V6CrMn (001) in Amm2, No. 38, terminated by V2Mn over V
functional: r²SCAN
vacuum work function: 4.49 eV

monoclinic FeAsO4 in P21/c, at 300 K
functional: r2SCAN+U
lattice thermal conductivity: 4.3 W/m-K
κL (isotopically pure): 4.4 W/m-K
lattice thermal conductivity at a crystallite size of 100 nm: 3.2 W/m-K
thermal diffusivity due to phonons: 1.8 mm²/s
CV: 2.39 MJ/(m³ K)
anharmonic phonon linewidth as a percentage of phonon frequency (weighted by heat capacity): 2.3

ordered Hg0.25Zn0.75S0.75Te0.25 in R3m, No. 160
functional: PET-MAD-S 1.6 (machine-learned potential)
remark: without LO-TO splitting
maximum zone-center phonon frequency (no LO-TO splitting): 321 cm⁻¹

HfFePt2 in P4/mmm, No. 123
functional: r²SCAN
Fermi-level DOS including spin-orbit effects: 0.38 per eV per atom
E_coh (SOC): 6.03 eV per atom

C6H3Br3O2 in P212121, No. 19
functional: r2SCAN+rVV10
effective mass of holes in the c direction: 3.1 m0
a-axis hole mass mh,a: 4.6 m0

Nb3Fe8Ir in P3m1, No. 156
functional: r²SCAN
plasma energy: 2.07 eV
Fermi-surface rms average of vF: 1.43 ×10⁵ m/s
ρλ: 18.3 ×10⁻¹⁶ Ω m²
lowest plasma frequency ωp: 1.76 eV
largest principal plasma frequency: 2.21 eV
resistivity × MFP along the best axis: 16.5 ×10⁻¹⁶ Ω m²

interface of β-Al0.25In0.5Ga1.25O3 with β-Ga1.5In0.5O3 (substrate: β-Al0.25In0.5Ga1.25O3(001))
functional: a dielectric-dependent hybrid + SOC
remark: this method failed a lab check: barrier for holes
VBM of β-Al0.25In0.5Ga1.25O3 relative to β-Ga1.5In0.5O3: 0.073 eV

MgCd4O5 in I4/m
functional: r²SCAN
electron Fröhlich coupling constant: 1.07
polaron binding energy for electrons: 56 meV
effective mass of the electron polaron: 0.22 m0
hole Fröhlich coupling constant: 2.98
hole polaron binding energy: 161 meV
average LO phonon energy: 51 meV

La2Mo3O12 in P-421m, No. 113
functional: r²SCAN
Bader volume averaged over La sites: 19.2 Å³
Bader volume averaged over Mo sites: 11.6 Å³
Bader volume averaged over O sites: 18.7 Å³

MgAlF5·2H2O in Imma, No. 74
functional: r²SCAN
band gap pressure coefficient: 36.4 meV/GPa
calculated volumetric deformation potential of the energy gap: -2.53 eV
calculated direct-gap volume deformation potential aV: -2.76 eV
modulus of hydrostatic compression: 69.4 GPa

PbSe(100)/GdInO3(10-10) junction
functional: r2SCAN+rVV10 with HSE06 band edges
remark: 4f levels left out
VBM of PbSe relative to GdInO3: 2.65 eV

K4TlMn3Br12 in Im-3m, No. 229
functional: r2SCAN+U+rVV10
(Vxx − Vyy)/Vzz at the Mn site: 0.00
magnitude of the Mn quadrupole coupling constant: 19.6 MHz
highest zero-field quadrupole resonance frequency of the Mn nuclei: 5.89 MHz